DFT results

Na3PSe4 (Pmn21) by r²SCAN -> lowest optical phonon at the zone centre (negative if imaginary) 18.58 cm⁻¹
CePt4In (F-43m), (110) surface, ending in half a plane of Pt over CePt2In by r²SCAN -> surface energy 1.38 J/m²
Sr2RuRh3Si4 (#115) by r²SCAN -> wavelength (dip in reflectance) 490 nm, reflectance (dip in reflectance) 39 %
In2MoO6 (#136), H_i by DD-RSH-CAM (remark: further charges may be stable) -> transition level above valence band (+1/0) 2.56 eV, transition level below conduction band (+1/0) 0.56 eV